First-principles data

According to r2SCAN meta-GGA, TbPt3Ge4 (space group No. 12) (remark: 4f moments left out) has a total magnetic moment per formula unit of 0.00 μB.
At the r2SCAN meta-GGA level, bismuth trioxide (Bi2O3) (space group No. 164) shows a total magnetic moment per formula unit of 0.00 μB.
According to DFT-LDA, RhCo (space group No. 221) (remark: not the ground state) has a total magnetic moment per formula unit of 2.23 μB.
According to r2SCAN meta-GGA, MnFePt2 (space group No. 123) has a total magnetic moment per formula unit of 0.00 μB.
At the HSE06 hybrid DFT level, FeCoNi2 (space group No. 123) shows a total magnetic moment per formula unit of 6.35 μB.
According to r2SCAN meta-GGA, Ti2Si2SbAs (space group No. 99) has a total magnetic moment per formula unit of 0.00 μB.
According to r2SCAN meta-GGA, Zr3MnN (space group Pm-3m) has a total magnetic moment per formula unit of 3.38 μB.
At the r2SCAN+rVV10 level, HgZn2O3 (space group Pmn21) shows a total magnetic moment per formula unit of 0.00 μB.
At the WC level, CrMn2Fe (space group No. 225) (remark: doubtful) shows a total magnetic moment per formula unit of 4.10 μB.
According to DFT-LDA, CaCoSn (space group No. 129) has a total magnetic moment per formula unit of 0.00 μB.
At the r2SCAN+rVV10 level, YSe2F (space group No. 4) shows a total magnetic moment per formula unit of 0.00 μB.
According to r2SCAN+U+rVV10, Cu7Mn11O24 (space group No. 1) has a total magnetic moment per formula unit of 36.00 μB.
At the r2SCAN+rVV10 level, LaW2As5 (space group P-1) shows a total magnetic moment per formula unit of 0.00 μB.
At the r2SCAN meta-GGA level, CaAg9Al2 (space group No. 141) shows a total magnetic moment per formula unit of 0.00 μB.
At the r2SCAN meta-GGA level, MnPtNi2 (space group No. 12) (remark: another spin order may be lower) shows a total magnetic moment per formula unit of 5.46 μB.
According to DFT (PBE), YPd2Al3 (space group No. 191) has a total magnetic moment per formula unit of 0.00 μB.
At the HSE12s level, gadolinium gallium garnet (Gd3Ga5O12) (space group No. 230) (remark: other calculations of this phase find no net moment) shows a total magnetic moment per formula unit of 21.0 μB.
According to r2SCAN+rVV10, NiSb7As24Te48 (space group No. 1) has a total magnetic moment per formula unit of 0.00 μB.
At the r2SCAN meta-GGA level, TiFe14Al (space group Cmmm) shows a total magnetic moment per formula unit of 33.85 μB.
According to r2SCAN+rVV10, CoPtCu2 (space group No. 12) (remark: another spin order may be lower) has a total magnetic moment per formula unit of 1.91 μB.
According to PBEsol+SOC, dysprosium(III) oxide (Dy2O3) (space group No. 164) (remark: other calculations of this phase find no net moment) has a total magnetic moment per formula unit of 9.82 μB.
According to r2SCAN meta-GGA, thallium gallium diselenide (TlGaSe2) (space group No. 140) has a total magnetic moment per formula unit of 0.00 μB.
At the DFT (PBEsol) level, rhenium(VI) oxytetrafluoride (ReOF4) (space group No. 15) (remark: other calculations of this phase find no net moment) shows a total magnetic moment per formula unit of 1.00 μB.
At the r2SCAN meta-GGA level, V2RuAg (space group No. 65) shows a total magnetic moment per formula unit of 0.00 μB.